Calculated properties

compound  space group  method  result
rutile PtO2  -  r2SCAN meta-GGA  volume of the conventional unit cell (6 atoms) 65.34 Å³
NbPd3  Fmmm  DFT (PBEsol)  volume of the conventional unit cell (16 atoms) 239.5 Å³